compound; symmetry; functional; remark; result
Sn3PS4F3; R3; DFT-r2SCAN; -; "clamped-ion dielectric permittivity ε(∞) 4.35; ionic contribution to the dielectric constant 8.64; RI 2.09; refractive index anisotropy (Δn) 0.170; below-bandgap Fresnel reflectance 0.124; electronic polarizability 35.9 Å³ per formula unit"
B5F3O7Sn; No. 36; DFT-HSE06; -; "clamped-ion dielectric permittivity ε(∞) 2.67; RI 1.64; refractive index anisotropy (Δn) 0.139; below-bandgap Fresnel reflectance 0.058; electronic polarizability 15.0 Å³ per formula unit"
As2Zn; No. 98; DFT-HSE06; -; "clamped-ion dielectric permittivity ε(∞) 13.3; RI 3.64; refractive index anisotropy (Δn) 0.145; below-bandgap Fresnel reflectance 0.324; electronic polarizability 12.4 Å³ per formula unit"
BaY4Si5O17; P21/m; DFT-r2SCAN; -; "clamped-ion dielectric permittivity ε(∞) 3.05; ionic contribution to the dielectric constant 6.60; RI 1.75; refractive index anisotropy (Δn) 0.030; below-bandgap Fresnel reflectance 0.074; electronic polarizability 35.0 Å³ per formula unit"
O5Sc2Ti; No. 36; DFT-HSE06; -; "clamped-ion dielectric permittivity ε(∞) 4.04; RI 2.01; refractive index anisotropy (Δn) 0.034; below-bandgap Fresnel reflectance 0.112; electronic polarizability 12.0 Å³ per formula unit"
Rb4Nb2Si8O23; P-1; DFT-r2SCAN; -; "clamped-ion dielectric permittivity ε(∞) 2.68; ionic contribution to the dielectric constant 5.85; RI 1.64; refractive index anisotropy (Δn) 0.028; below-bandgap Fresnel reflectance 0.058; electronic polarizability 46.9 Å³ per formula unit"
Cs2F6Ti; No. 164; DFT-HSE06; -; "clamped-ion dielectric permittivity ε(∞) 2.29; RI 1.51; refractive index anisotropy (Δn) 0.027; below-bandgap Fresnel reflectance 0.042; electronic polarizability 11.9 Å³ per formula unit"
Cr2O8Rb2Sr; No. 166; DFT-r2SCAN; has imaginary modes; "clamped-ion dielectric permittivity ε(∞) 3.04; RI 1.74; refractive index anisotropy (Δn) 0.065; below-bandgap Fresnel reflectance 0.073; electronic polarizability 20.0 Å³ per formula unit; ω_LO,max 1017 cm^-1"
BaCr(PO4)2; P-3; DFT-HSE06; -; "clamped-ion dielectric permittivity ε(∞) 3.68; RI 1.92; refractive index anisotropy (Δn) 0.085; below-bandgap Fresnel reflectance 0.099; electronic polarizability 17.3 Å³ per formula unit"
S2Se2VW; No. 187; r2SCAN+U+rVV10 and HSE06; -; "clamped-ion dielectric permittivity ε(∞) 13.1; ionic contribution to the dielectric constant 0.02; RI 3.63; refractive index anisotropy (Δn) 1.682; below-bandgap Fresnel reflectance 0.322; electronic polarizability 22.2 Å³ per formula unit"
BaCaF4; No. 123; DFT-r2SCAN; -; "clamped-ion dielectric permittivity ε(∞) 2.26; ionic contribution to the dielectric constant 6.44; RI 1.50; refractive index anisotropy (Δn) 0.009; below-bandgap Fresnel reflectance 0.040; electronic polarizability 6.98 Å³ per formula unit"
F6MgPd; No. 163; DFT-HSE06; -; "clamped-ion dielectric permittivity ε(∞) 2.64; RI 1.63; refractive index anisotropy (Δn) 0.002; below-bandgap Fresnel reflectance 0.057; electronic polarizability 7.94 Å³ per formula unit"
Mg2O7S2; No. 2; DFT-r2SCAN; -; "clamped-ion dielectric permittivity ε(∞) 2.45; ionic contribution to the dielectric constant 3.11; RI 1.57; refractive index anisotropy (Δn) 0.083; below-bandgap Fresnel reflectance 0.049; electronic polarizability 11.0 Å³ per formula unit"
FeMnO6Y2; No. 14; r2SCAN+U and HSE06; -; "clamped-ion dielectric permittivity ε(∞) 5.00; ionic contribution to the dielectric constant 17.4; RI 2.24; refractive index anisotropy (Δn) 0.069; below-bandgap Fresnel reflectance 0.146; electronic polarizability 15.4 Å³ per formula unit"
Mo3Se2Te4; No. 187; r2SCAN and r2SCAN+rVV10; -; "clamped-ion dielectric permittivity ε(∞) 14.1; ionic contribution to the dielectric constant 0.85; RI 3.76; refractive index anisotropy (Δn) 1.633; below-bandgap Fresnel reflectance 0.336; electronic polarizability 43.2 Å³ per formula unit"
C10H26O6P2Sn; P-1; DFT-HSE06; -; "clamped-ion dielectric permittivity ε(∞) 2.44; RI 1.56; refractive index anisotropy (Δn) 0.046; below-bandgap Fresnel reflectance 0.048; electronic polarizability 31.3 Å³ per formula unit"